First-principles data

According to DFT-PBEsol, TiNb2Sn (space group P42/mmc) has a volume of the conventional unit cell (Z = 2) of 143.4 Å³. At the DFT-r2SCAN level, MgNb2Si2 (space group P4/mbm) shows a cell volume V (10 atoms) of 160.2 Å³. According to DFT-r2SCAN, Ti4AlC2Te (space group P-6m2, hexagonal) has a volume of the unit cell of 116.6 Å³ and a number of formula units Z of 1. According to DFT-PBEsol, BaAgNiAl5 (space group C2/c) has a cell volume (32 atoms) of 610.6 Å³. According to DFT-PBEsol, Ta2V2CrRh (space group Pm) has a volume of the unit cell (Z = 1) of 86.05 Å³ and a volume per atom of 14.34 Å³. According to DFT-r2SCAN, ThRhC (space group P42/mmc, tetragonal) has a unit cell volume (Z = 2) of 108.7 Å³. According to DFT-HSE06, GaScInN3 (space group P2/m, monoclinic) has a cell volume V (12 atoms) of 133.4 Å³. At the DFT-r2SCAN level, Sr6Ca2Co5Fe3O24 (space group P2) shows a volume of the conventional unit cell (40 atoms) of 437.6 Å³ and a volume per atom of 10.94 Å³.